With r²SCAN linear response, mean field, we obtain for NaCrH4 (space group P21) (transition: Néel) a mean-field Néel temperature T_N from linear-response theory of 480 K.

Calculations on Na2PtC2 (space group P-3m1) with HSE06 yield a HSE06 bulk modulus of 53 GPa, a shear modulus calculated with the HSE06 hybrid functional of 25 GPa and a HSE06 Young's modulus of 65 GPa.

With r2SCAN, we obtain for Nb$_2$ZrRhS$_6$ (space group No. 182) a volume of 18 A^3/atom.

With PBEsol, we obtain for AlNb$_2$C MAX phase (+2.4% uniaxial strain along [0001]) an average lateral strain of -0.645 %.

Calculations on PdTiGe (space group No. 216) with TASK yield a harmonic average of the effective mass of holes over crystal directions of 0.688 m_0.

Calculations on K$_2$WO$_4$ (dipotassium tungstate) (space group No. 164) with r2SCAN yield a calculated density of 4.07 g/cm^3, an E$_{compound}$ − E$_{competing}$ phases of 31 meV/atom and an atomisation energy per atom of 5.35 eV per atom. In experiments on K2WO4 (monoclinic, C2/m), the density is 4.208 g/cm³.

With PBEsol+D3(BJ), we obtain for alpha-rhombohedral boron a calculated minimum direct energy gap of 1.667 eV. Measurements on B (amorphous) find a smallest direct gap of 1.38 eV (film, from spectral dependence of imaginary permittivity, optical constants).

With PBE+D3(BJ), we obtain for VSe$_2$ (vanadium diselenide) (space group No. 164) (on the lattice of HfSe2) a mean nearest-neighbour (NN) spacing of 2.572 Å and an average of the 6 shortest interatomic distances from the V site of 2.572 Å.

Calculations on Ni$_2$SrF$_6$ (space group No. 121) with r²SCAN+U yield a largest local moment of 1.73 Bohr magnetons, a net magnetization of 0.00 T and an energetic preference for ferromagnetism over the lowest-lying alternative ordering of -62 meV per magnetic atom.

With the Bethe-Salpeter equation (on r²SCAN's bands), we obtain for ThNCl (thorium nitride chloride) (space group No. 129) a BSE binding energy of the lowest singlet exciton of 0.299 eV and a ΔE$_{ST}$ of 21.0 meV.

With r²SCAN+rVV10, we obtain for PdLi$_3$Ge (space group No. 186) a heat of formation of -0.4 eV per atom.

Calculations on Ni$_2$BaN (space group No. 63) with the learned potential PET-OMATPES, at its own relaxed structure and not DFT's yield a mean atomic volume of the MLFF-optimized structure of 17.79 A^3/atom, a MLIP formation energy (MLIP-relaxed structures) of -0.232 eV per atom and a MLIP energy above competing phases (MLIP-relaxed structures) of 231 meV/atom.

With r²SCAN+rVV10, we obtain for Tc$_2$W$_2$NaK$_3$O$_{12}$ (space group No. 166) a largest local moment of 1.22 Bohr magnetons, a net magnetization of 0.00 T and an energetic preference for ferromagnetism over the lowest-lying alternative ordering of -348 meV per magnetic atom.

Calculations on MgMnSeS (space group P4/nmm) (transition: Néel) with r²SCAN fit to orders, Monte Carlo yield a Néel temperature T$_N$ from a fit to the energies of magnetic orderings of 83 K.

Calculations on TlGaTe$_2$ (thallium gallium telluride) (space group No. 140) with r²SCAN+rVV10 yield a minimum optical vibrational frequency of 22 cm-1 and an ω$_{max}$(Γ) with LO–TO splitting of 227 cm-1.

With r²SCAN+rVV10, we obtain for TaO$_2$Cl (tantalum dioxychloride) (space group No. 63) a calculated density of 5.75 g/cm^3, an E$_{compound}$ − E$_{competing}$ phases of 22 meV/atom and an atomisation energy per atom of 6.51 eV per atom.